At the HSE06 level, interstitial Re in LiBa2ReN4 (space group P21/m) shows a transition level above valence band (+2/+1) of 1.66 eV and a transition level below conduction band (+2/+1) of 1.16 eV.